DFT results

Task: estimate the DFT-r2SCAN result for orthorhombic CuScSnS₄ [Imma].
Answer: E_above_hull 3 meV per atom, E_coh per atom 4.36 eV per atom, D_calc 4.14 g/cm3 and formation enthalpy with spin-orbit coupling -1.073 eV per atom

Task: estimate the r2SCAN+U result for orthorhombic VO(SO₄)·H₂O [P2₁2₁2₁].
Answer: E_above_hull 0.0 meV per atom and D_calc 2.86 g/cm3